K3Li3MgBr8 [R-3m] / r²SCAN+rVV10 / average QTAIM atomic volume of K 21.3 Å^3 / average QTAIM atomic volume of Li 4.0 Å^3 / average QTAIM atomic volume of Mg 6.1 Å^3 / average QTAIM atomic volume of Br 40.4 Å^3
orthorhombic Y<sub>2</sub>Zn<sub>3</sub>Ga [Pmm2] / DFT-r2SCAN / average QTAIM atomic volume of Y 16.4 Å^3 / average QTAIM atomic volume of Zn 21.2 Å^3 / average QTAIM atomic volume of Ga 23.7 Å^3
Sr2NiH4 [Pmmn] / DFT-r2SCAN / average QTAIM atomic volume of Sr 20.5 Å^3 / average QTAIM atomic volume of Ni 22.7 Å^3 / average QTAIM atomic volume of H 10.5 Å^3
tetragonal ZrPdAs<sub>2</sub> [P4/nmm] / DFT-r2SCAN / average QTAIM atomic volume of Zr 14.0 Å^3 / average QTAIM atomic volume of Pd 16.1 Å^3 / average QTAIM atomic volume of As 20.2 Å^3
monoclinic Tl<sub>2</sub>AgYCl<sub>6</sub> [P2<sub>1</sub>/c] / r²SCAN+rVV10 / average QTAIM atomic volume of Tl 30.9 Å^3 / average QTAIM atomic volume of Ag 18.9 Å^3 / average QTAIM atomic volume of Y 13.8 Å^3 / average QTAIM atomic volume of Cl 30.3 Å^3
LaRhPN [P4/nmm] / DFT-r2SCAN / average QTAIM atomic volume of La 20.0 Å^3 / average QTAIM atomic volume of Rh 16.0 Å^3 / average QTAIM atomic volume of P 11.8 Å^3 / average QTAIM atomic volume of N 15.4 Å^3
rhombohedral Sb<sub>2</sub>PoSe<sub>2</sub> [R3m] / r²SCAN+rVV10 / average QTAIM atomic volume of Sb 24.4 Å^3 / average QTAIM atomic volume of Po 37.9 Å^3 / average QTAIM atomic volume of Se 30.1 Å^3
orthorhombic C<sub>8</sub>H<sub>5</sub>F<sub>6</sub>NO<sub>4</sub>S<sub>2</sub> [Fdd2] / r²SCAN+rVV10 / average QTAIM atomic volume of C 8.8 Å^3 / average QTAIM atomic volume of H 6.2 Å^3 / average QTAIM atomic volume of O 18.1 Å^3 / average QTAIM atomic volume of N 11.4 Å^3 / average QTAIM atomic volume of S 5.7 Å^3 / average QTAIM atomic volume of F 14.8 Å^3
Y4RuSb [C2/c] / DFT-r2SCAN / average QTAIM atomic volume of Y 22.1 Å^3 / average QTAIM atomic volume of Ru 33.9 Å^3 / average QTAIM atomic volume of Sb 45.4 Å^3
monoclinic Ag<sub>2</sub>NiMnO<sub>4</sub> [P2/m] / r²SCAN+U / average QTAIM atomic volume of Ag 17.6 Å^3 / average QTAIM atomic volume of Ni 8.6 Å^3 / average QTAIM atomic volume of Mn 6.8 Å^3 / average QTAIM atomic volume of O 10.9 Å^3
orthorhombic La<sub>2</sub>In<sub>3</sub>Ge<sub>3</sub> [Pmmm] / DFT-r2SCAN / average QTAIM atomic volume of La 22.1 Å^3 / average QTAIM atomic volume of In 25.1 Å^3 / average QTAIM atomic volume of Ge 25.3 Å^3
trigonal Ta<sub>2</sub>NiS<sub>4</sub> [P-3m1] / r²SCAN+rVV10 / average QTAIM atomic volume of Ni 9.8 Å^3 / average QTAIM atomic volume of Ta 13.0 Å^3 / average QTAIM atomic volume of S 19.9 Å^3
RbMnSe2 [I-4m2] / r²SCAN+rVV10 / average QTAIM atomic volume of Rb 26.1 Å^3 / average QTAIM atomic volume of Mn 14.1 Å^3 / average QTAIM atomic volume of Se 35.3 Å^3
orthorhombic EuV<sub>2</sub>O<sub>6</sub>(IO<sub>3</sub>) [Pbcm] / DFT-r2SCAN / average QTAIM atomic volume of Eu 14.8 Å^3 / average QTAIM atomic volume of V 7.2 Å^3 / average QTAIM atomic volume of I 14.8 Å^3 / average QTAIM atomic volume of O 15.1 Å^3
rhombohedral Sr<sub>2</sub>Cu<sub>6</sub>Zn<sub>3</sub> [R-3c] / DFT-r2SCAN / average QTAIM atomic volume of Sr 17.9 Å^3 / average QTAIM atomic volume of Cu 17.7 Å^3 / average QTAIM atomic volume of Zn 15.4 Å^3
trigonal Nb<sub>3</sub>V<sub>8</sub>Mo [P3m1] / DFT-r2SCAN / average QTAIM atomic volume of Nb 16.7 Å^3 / average QTAIM atomic volume of V 13.5 Å^3 / average QTAIM atomic volume of Mo 19.7 Å^3
hexagonal TiCoSi [P-62m] / DFT-r2SCAN / average QTAIM atomic volume of Ti 9.5 Å^3 / average QTAIM atomic volume of Co 14.4 Å^3 / average QTAIM atomic volume of Si 14.6 Å^3
Sb2TeI [R-3m] / r²SCAN+rVV10 / average QTAIM atomic volume of Sb 30.8 Å^3 / average QTAIM atomic volume of Te 39.8 Å^3 / average QTAIM atomic volume of I 42.3 Å^3
tetragonal Pd<sub>14</sub>InSb [P4/mmm] / DFT-r2SCAN / average QTAIM atomic volume of Pd 15.5 Å^3 / average QTAIM atomic volume of In 14.2 Å^3 / average QTAIM atomic volume of Sb 16.3 Å^3
orthorhombic CaMg<sub>14</sub>CoO<sub>16</sub> [Pmmm] / r²SCAN+U / average QTAIM atomic volume of Ca 9.6 Å^3 / average QTAIM atomic volume of Mg 4.6 Å^3 / average QTAIM atomic volume of Co 8.8 Å^3 / average QTAIM atomic volume of O 14.2 Å^3
tetragonal CaPd<sub>2</sub>Zn<sub>2</sub> [I4/mmm] / DFT-r2SCAN / average QTAIM atomic volume of Ca 14.1 Å^3 / average QTAIM atomic volume of Pd 24.2 Å^3 / average QTAIM atomic volume of Zn 15.3 Å^3
K2CdSn [Cmcm] / DFT-r2SCAN / average QTAIM atomic volume of K 26.4 Å^3 / average QTAIM atomic volume of Cd 40.5 Å^3 / average QTAIM atomic volume of Sn 58.1 Å^3
orthorhombic TlCaIn<sub>2</sub>Br<sub>5</sub> [Cmc2<sub>1</sub>] / r²SCAN+rVV10 / average QTAIM atomic volume of Tl 34.7 Å^3 / average QTAIM atomic volume of Ca 13.7 Å^3 / average QTAIM atomic volume of In 31.7 Å^3 / average QTAIM atomic volume of Br 40.0 Å^3
Rb2HgHCl5 [Cmc21] / r²SCAN+rVV10 / average QTAIM atomic volume of Rb 26.9 Å^3 / average QTAIM atomic volume of Hg 21.8 Å^3 / average QTAIM atomic volume of H 2.8 Å^3 / average QTAIM atomic volume of Cl 33.2 Å^3